Formula & Space group & Functional & Result \\
\hline
trigonal Sr$_3$ZnNb$_2$O$_9$ (strontium zinc niobate) & P$\bar{3}$m1 & r²SCAN & percentage lattice strain Δa/a at 1% volume dilatation 0.34; per cent change in c-axis length for a unit-cell volume change of 1 per cent 0.33 \\
trigonal Zn$_2$Cu$_2$Ca$_3$P$_4$ & P$\bar{3}$m1 & r²SCAN & percentage lattice strain Δa/a at 1% volume dilatation 0.26; per cent change in c-axis length for a unit-cell volume change of 1 per cent 0.47 \\
HgAsP & R3m & r²SCAN+rVV10 & percentage lattice strain Δa/a at 1% volume dilatation 0.13; per cent change in c-axis length for a unit-cell volume change of 1 per cent 0.74 \\
HfCuSi2 & P4/nmm & r²SCAN & percentage lattice strain Δa/a at 1% volume dilatation 0.28; per cent change in c-axis length for a unit-cell volume change of 1 per cent 0.43 \\
triclinic ordered Hf$_{0.75}$Ti$_{0.25}$O$_2$ & P$\bar{1}$ & r²SCAN & percentage lattice strain Δa/a at 1% volume dilatation 0.39; percent change in lattice parameter b per 1% change in volume 0.55; per cent change in c-axis length for a unit-cell volume change of 1 per cent 0.06 \\
rhombohedral ordered Ga$_{0.25}$Al$_{1.75}$O$_3$ & R$\bar{3}$ & r²SCAN & percentage lattice strain Δa/a at 1% volume dilatation 0.32; per cent change in c-axis length for a unit-cell volume change of 1 per cent 0.36 \\
Bi2SiO5 & Cmc21 & r²SCAN & percentage lattice strain Δa/a at 1% volume dilatation 0.37; percent change in lattice parameter b per 1% change in volume 0.28; per cent change in c-axis length for a unit-cell volume change of 1 per cent 0.35 \\
monoclinic ZrMo$_2$O$_8$ (zirconium(IV) molybdate) & C2/m & r²SCAN+rVV10 & percentage lattice strain Δa/a at 1% volume dilatation 0.27; percent change in lattice parameter b per 1% change in volume -0.06; per cent change in c-axis length for a unit-cell volume change of 1 per cent 0.80 \\
monoclinic SbPO$_4$ (antimony orthophosphate) & P2$_1$/m & r²SCAN+rVV10 & percentage lattice strain Δa/a at 1% volume dilatation 0.39; percent change in lattice parameter b per 1% change in volume 0.10; per cent change in c-axis length for a unit-cell volume change of 1 per cent 0.52 \\
monoclinic SnGa$_4$O$_8$ & C2/m & r²SCAN & percentage lattice strain Δa/a at 1% volume dilatation 0.56; percent change in lattice parameter b per 1% change in volume 0.17; per cent change in c-axis length for a unit-cell volume change of 1 per cent 0.22 \\
Cr5B3 & I4/mcm & r²SCAN & percentage lattice strain Δa/a at 1% volume dilatation 0.33; per cent change in c-axis length for a unit-cell volume change of 1 per cent 0.35 \\
orthorhombic Ni$_2$Co & Immm & r²SCAN & percentage lattice strain Δa/a at 1% volume dilatation 0.32; percent change in lattice parameter b per 1% change in volume 0.36; per cent change in c-axis length for a unit-cell volume change of 1 per cent 0.32 \\